Q: What does MACE-MPA-0 (machine-learned potential) give for Ta5Ru (space group C2/m)?
A: The volume of the conventional unit cell is 208.8 Å³, the number of formula units Z is 2 and the volume per atom is 17.40 Å³.

Task: estimate the r2SCAN meta-GGA result for Ca2MgSe3 (space group Cc).
Answer: volume of the conventional unit cell 767.6 Å³, number of formula units Z 4 and volume per atom 31.98 Å³

Task: estimate the DFT (PBEsol) result for BaSrNb2O6 (space group P4/mmm).
Answer: volume of the conventional unit cell 132.8 Å³ and number of formula units Z 1

Task: estimate the DFT (PBEsol) result for CoRu3Si8 (space group Pmmm).
Answer: volume of the conventional unit cell (12 atoms) 168.2 Å³ and volume per atom 14.01 Å³

Q: What does HSE06 hybrid DFT give for sodium hexafluorotantalate (space group P42/mcm)?
A: The volume of the conventional unit cell (Z = 2) is 230.2 Å³.

Task: estimate the PET-OMAD-S (machine-learned potential) result for Cd2ZnS2Se (space group Imm2).
Answer: volume of the conventional unit cell 286.3 Å³ and number of formula units Z 2

Q: What does MS2 give for CsLuC2O6 (space group C2/c)?
A: The volume of the conventional unit cell is 604.0 Å³ and the number of atoms in the cell is 40.

Task: estimate the SevenNet-l3i5 (machine-learned potential) result for orthorhombic perovskite calcium zirconium sulfide.
Answer: volume of the conventional unit cell (20 atoms) 449.3 Å³ and volume per atom 22.46 Å³

Q: What does PET-MAD-S 1.6 (machine-learned potential) give for half-Heusler HfPtGe?
A: The volume of the conventional unit cell (Z = 4) is 229.4 Å³.

Q: What does DFT (PBEsol) give for Ga3Al2As3Sb2 (space group Cm)?
A: The volume of the conventional unit cell is 499.9 Å³ and the number of formula units Z is 2.

Q: What does HSE06+D3 give for Cu7RuV8O32 (space group P1)?
A: The volume of the conventional unit cell is 502.6 Å³, the number of atoms in the cell is 48 and the volume per atom is 10.47 Å³.

Task: estimate the DFT-LDA result for NiGeAs (space group F-43m).
Answer: volume of the conventional unit cell (Z = 4) 185.0 Å³